Formula, Space group, Functional, Volume per atom [Å³ per atom]
ordered Mg1.5Zn1.5Al4, Immm, r²SCAN, 18